DFT results

## Cr₄Rh₄Pt₅ (I4/m)
r²SCAN results
shortest Cr–Pt bond length: 2.63 Å
shortest Rh–Pt bond length: 2.68 Å